{"formula": "MgIn3Te4", "sg": "Pm-3m", "xc": "r²SCAN+rVV10", "unit cell volume [Å³]": 231.0, "number of atoms in the cell": 8}
{"formula": "HfO2", "sg": "P4/nbm", "xc": "MACE-MPA-0 (machine-learned potential)", "unit cell volume (Z = 4) [Å³]": 133.0, "volume per atom [Å³]": 11.08}
{"formula": "YNiAlGa", "sg": "Cmc2_1", "xc": "GGA-PBEsol", "unit cell volume (16 atoms) [Å³]": 272.3, "volume per atom [Å³]": 17.02}
{"formula": "Ru4PtCu4Al3", "sg": "Cm", "xc": "MACE-MPA-0 (machine-learned potential)", "conventional cell volume (24 atoms) [Å³]": 321.0, "volume per atom [Å³]": 13.37}
{"formula": "TaCl5", "sg": "C2/m", "xc": "SCAN", "conventional cell volume (72 atoms) [Å³]": 1976}
{"formula": "Li3Co5O8", "sg": "C2/m", "xc": "r²SCAN+U", "volume of the unit cell [Å³]": 267.5, "number of atoms in the cell": 32}
{"formula": "NaSbSe2", "sg": "R-3m", "xc": "SevenNet-0 (machine-learned potential)", "volume of the conventional unit cell (hexagonal axes, 12 atoms) [Å³]": 319.4}
{"formula": "AgVBr6", "sg": "R-3", "xc": "r²SCAN+rVV10", "volume of the unit cell (hexagonal axes) [Å³]": 624.0, "number of formula units Z": 3}
{"formula": "MgPb2Sn3S6", "sg": "P4/mmm", "xc": "GGA-PBE", "conventional cell volume (Z = 1) [Å³]": 298.5}
{"formula": "InAl4PAs4", "sg": "R3m", "xc": "r²SCAN", "cell volume (hexagonal axes) [Å³]": 702.1, "number of atoms in the cell": 30}
{"formula": "BiInS3", "sg": "P21/m", "xc": "vdW-DF-cx", "volume of the unit cell (10 atoms) [Å³]": 246.3}
{"formula": "Ga4Sb3As", "sg": "P-43m", "xc": "r²SCAN+rVV10", "unit cell volume (8 atoms) [Å³]": 215.2}
{"formula": "Ba2Au3Ge", "sg": "Pmm2", "xc": "PBEsol+D3(BJ)", "remark": "doubtful: it relaxed to a cell whose proportions differ from the given one's by over 8%", "conventional cell volume [Å³]": 151.1, "number of formula units Z": 1}
{"formula": "RhPdP3Se", "sg": "Pc", "xc": "r²SCAN", "volume of the unit cell (12 atoms) [Å³]": 194.0}
{"formula": "LaAg3Si2", "sg": "P6/mmm", "xc": "PET-MAD-S 1.6 (machine-learned potential)", "cell volume (Z = 1) [Å³]": 118.3, "volume per atom [Å³]": 19.71}
{"formula": "HgGaI4", "sg": "P-1", "xc": "PET-MAD-S 1.6+D3(BJ) (machine-learned potential)", "unit cell volume (12 atoms) [Å³]": 460.8}